First-principles data

Formula  Space group  Functional  Remark  Result
triclinic Mn3Se4O12  P-1  r2SCAN+U+rVV10  -  cell volume (Z = 2) 529.0 Å³
trigonal MoNbSeTe3  P3m1  r2SCAN+rVV10  -  conventional cell volume (6 atoms) 152.3 Å³
monoclinic Lu2CoGe6 (lutetium cobalt germanide)  C2/m  r2SCAN  -  cell volume V (36 atoms) 653.8 Å³
Ni4As3SeS4  R3  r2SCAN  -  cell volume (hexagonal axes) 563.0 Å³; number of atoms in the cell 36
rhombohedral KAsF6 (potassium hexafluoroarsenate)  R3m  r2SCAN+rVV10  -  volume of the unit cell (hexagonal axes) 1158 Å³; number of formula units Z 9; volume per atom 16.08 Å³
1T-niobium diselenide  -  rVV10  -  unit-cell volume 67.96 Å³; number of atoms in the cell 3
monoclinic Rb2CAs2  C2/m  rSCAN  -  cell volume 354.0 Å³; number of atoms in the cell 10
hexagonal Sm2Fe12P7 (samarium iron phosphide)  P-6  r2SCAN  -  cell volume V (Z = 1) 271.5 Å³
hexagonal ErHBr2  P63/mmc  r2SCAN+D3(BJ)  -  unit cell volume 172.7 Å³; number of atoms in the cell 8; volume per atom 21.59 Å³
V2Fe  P-3m1  r2SCAN-L  -  cell volume V 72.30 Å³; number of formula units Z 2
cotunnite-type SrH2  Pnma  PBEsol  -  unit-cell volume (12 atoms) 170.6 Å³
3R-molybdenum diselenide  -  GFN1-xTB (tight binding)  doubtful: it relaxed to a cell whose proportions differ from the given one's by over 8%  unit cell volume (hexagonal axes) 181.6 Å³; number of formula units Z 3
PdPtTe2  P-3m1  PET-OMAD-S (machine-learned potential)  -  unit-cell volume (4 atoms) 85.54 Å³; volume per atom 21.38 Å³
triclinic PrB2O4Cl  P-1  HSE06  -  conventional cell volume (Z = 2) 213.4 Å³
cubic Fe (iron)  Fm-3m  PBEsol  doubtful  unit-cell volume 39.38 Å³; number of atoms in the cell 4; volume per atom 9.846 Å³
tetragonal Mn2Cu9Sb (manganese copper antimonide)  P4/mmm  PBEsol  -  unit cell volume 152.9 Å³; number of atoms in the cell 12
orthorhombic ordered W0.75Mo0.25O3  Cmmm  PET-OMat-S (machine-learned potential)  -  unit cell volume 455.7 Å³; number of atoms in the cell 32
orthorhombic intermetallic YAuIn2  Cmcm  r2SCAN  -  unit cell volume 366.2 Å³; number of atoms in the cell 16
rhombohedral PbSc2ZrO6 (lead scandium zirconium oxide)  R32  SevenNet-l3i5+D3(BJ) (machine-learned potential)  -  cell volume (hexagonal axes, 30 atoms) 383.2 Å³
rocksalt strontium oxide  -  r2SCAN+rVV10  -  unit cell volume 136.8 Å³; number of atoms in the cell 8
CuAl2-type iron digermanide  -  PBEsol  -  unit cell volume (Z = 4) 165.5 Å³
tetragonal Sr3Al2S6 (strontium aluminum sulfide)  I4/mmm  PBEsol  -  cell volume 499.4 Å³; number of atoms in the cell 22
orthorhombic intermetallic Nd2Co2In  Cmmm  r2SCAN  -  unit cell volume 227.9 Å³; number of formula units Z 2
tetragonal InPO4 (indium phosphate)  I-4  PBEsol  -  conventional cell volume (Z = 2) 209.1 Å³